Calculated properties

Q: What does PBEsol+DMFT give for the (100) surface of MoPtNi2 in I-4m2 (5.4 Å film)?
A: The largest lasting moment of a d shell in the paramagnet is 0.462 μB, the largest instantaneous moment of a d shell is 1.920 μB and the mass enhancement of the quasiparticles is 1.479.

Task: estimate the PBEsol+DMFT result for orthorhombic TiIr2 in Cmmm.
Answer: largest lasting moment of a d shell in the paramagnet 0.076 μB, largest instantaneous moment of a d shell 1.566 μB and mass enhancement of the quasiparticles 1.032

Q: What does PBEsol+DMFT give for RuWO4 in Cmmm?
A: The largest lasting moment of a d shell in the paramagnet is 0.284 μB, the largest instantaneous moment of a d shell is 1.341 μB and the mass enhancement of the quasiparticles is 1.346.

Task: estimate the PBEsol+DMFT result for trigonal PdPtFeTe6 in P312.
Answer: largest lasting moment of a d shell in the paramagnet 0.578 μB, largest instantaneous moment of a d shell 1.686 μB and mass enhancement of the quasiparticles 1.311

Q: What does PBEsol+DMFT give for cubic TaRuCoAl in F-43m?
A: The largest lasting moment of a d shell in the paramagnet is 0.527 μB and the largest instantaneous moment of a d shell is 1.470 μB.

Task: estimate the PBEsol+DMFT result for MnFe2Al3 in Cmmm (at 4 GPa).
Answer: largest lasting moment of a d shell in the paramagnet 2.363 μB and largest instantaneous moment of a d shell 2.767 μB

Task: estimate the PBEsol+DMFT result for tetragonal IrCo8 in I4/mmm.
Answer: largest lasting moment of a d shell in the paramagnet 0.602 μB, largest instantaneous moment of a d shell 1.585 μB and mass enhancement of the quasiparticles 1.919

Q: What does PBEsol+DMFT give for rhombohedral Hf2NiAl3 in R-3m?
A: The largest lasting moment of a d shell in the paramagnet is 0.077 μB, the largest instantaneous moment of a d shell is 1.021 μB and the mass enhancement of the quasiparticles is 1.061.

Task: estimate the PBEsol+DMFT result for cubic VMg3Se4 in P-43m.
Answer: largest lasting moment of a d shell in the paramagnet 2.886 μB and largest instantaneous moment of a d shell 3.047 μB

Task: estimate the PBEsol+DMFT result for CaMgCo4 in F-43m (-0.75% uniaxial strain along [001]).
Answer: largest lasting moment of a d shell in the paramagnet 0.690 μB, largest instantaneous moment of a d shell 1.516 μB and mass enhancement of the quasiparticles 2.379

Q: What does PBEsol+DMFT give for ZrCo3B in Pm-3m?
A: The largest lasting moment of a d shell in the paramagnet is 0.104 μB, the largest instantaneous moment of a d shell is 1.401 μB and the mass enhancement of the quasiparticles is 1.407.

Q: What does PBEsol+DMFT give for rhombohedral VMo5ZrN7 in R3m?
A: The largest lasting moment of a d shell in the paramagnet is 0.712 μB, the largest instantaneous moment of a d shell is 1.880 μB and the mass enhancement of the quasiparticles is 1.438.

Task: estimate the PBEsol+DMFT result for MnRe2O8 in P-3m1 (+1% biaxial strain in the (0001) plane) (remark: not the ground state).
Answer: largest lasting moment of a d shell in the paramagnet 4.758 μB and largest instantaneous moment of a d shell 4.784 μB

Q: What does PBEsol+DMFT give for trigonal Ti2Ta4CN5 in P3m1?
A: The largest lasting moment of a d shell in the paramagnet is 0.246 μB, the largest instantaneous moment of a d shell is 1.458 μB and the mass enhancement of the quasiparticles is 1.198.

Task: estimate the PBEsol+DMFT result for tetragonal RuAl2 in I4/mmm.
Answer: largest lasting moment of a d shell in the paramagnet 0.027 μB, largest instantaneous moment of a d shell 1.383 μB and mass enhancement of the quasiparticles 1.093

Q: What does PBEsol+DMFT give for trigonal LiMn3S4F2 in P-3m1 (-2% [11-20] uniaxial strain)?
A: The largest lasting moment of a d shell in the paramagnet is 4.630 μB and the largest instantaneous moment of a d shell is 4.669 μB.

Task: estimate the PBEsol+DMFT result for trigonal ZrV3Mo2N6 in P3m1.
Answer: largest lasting moment of a d shell in the paramagnet 0.402 μB and largest instantaneous moment of a d shell 1.741 μB

Task: estimate the PBEsol+DMFT result for tetragonal CoGa2Se4 in I-42m.
Answer: largest lasting moment of a d shell in the paramagnet 2.833 μB and largest instantaneous moment of a d shell 2.873 μB

Q: What does PBEsol+DMFT give for Ta3Mo2 in R-3m?
A: The largest lasting moment of a d shell in the paramagnet is 0.040 μB, the largest instantaneous moment of a d shell is 1.712 μB and the mass enhancement of the quasiparticles is 1.026.

Task: estimate the PBEsol+DMFT result for Ti6O in P-31m (+2% uniaxial strain along [0001], other dimensions held).
Answer: largest lasting moment of a d shell in the paramagnet 0.133 μB, largest instantaneous moment of a d shell 1.652 μB and mass enhancement of the quasiparticles 1.259

Q: What does PBEsol+DMFT give for tetragonal ZrMnGe in I4/mmm (+1.5% [001] uniaxial strain)?
A: The largest lasting moment of a d shell in the paramagnet is 2.156 μB and the largest instantaneous moment of a d shell is 2.779 μB.

Q: What does PBEsol+DMFT give for trigonal Ta3Nb2CN4 in P3m1?
A: The largest lasting moment of a d shell in the paramagnet is 0.076 μB, the largest instantaneous moment of a d shell is 1.621 μB and the mass enhancement of the quasiparticles is 1.035.

Task: estimate the PBEsol+DMFT result for tetragonal BaNiGe in P4/nmm.
Answer: largest lasting moment of a d shell in the paramagnet 0.079 μB, largest instantaneous moment of a d shell 0.995 μB and mass enhancement of the quasiparticles 1.147

Task: estimate the PBEsol+DMFT result for tetragonal Cu2SnGaP4 in I-4.
Answer: largest lasting moment of a d shell in the paramagnet 0.015 μB, largest instantaneous moment of a d shell 0.483 μB and mass enhancement of the quasiparticles 1.006